ordered SiTe$_{0.25}$Se$_{1.75}$ (P2), (100) slab by r2SCAN meta-GGA -> surface IP 5.64 eV
Zn$_{2}$(SeO$_{4}$)(TeO$_{3}$) (P2$_{1}$) by r2SCAN meta-GGA -> powder d$_{eff}$ 1.01 pm/V, largest nonlinear optical coefficient d with fundamental and second harmonic polarised in the same direction 1.79 pm/V, Miller δ 0.065 pm/V